Simulation summary

crystal, symmetry, functional, free path beyond which half of the heat is carried at 300 K by the Boltzmann equation in HSE06 [nm], share of the heat-carrying phonons' scattering that is by four-phonon collisions at 300 K by the Boltzmann equation in HSE06 [%]
m = 4 monophosphate tungsten bronze W₂O₄(PO₄), -, HSE06, 11.9, 12.2
Ag2CuCoO4, P2/m, HSE06, 58.7, 14.2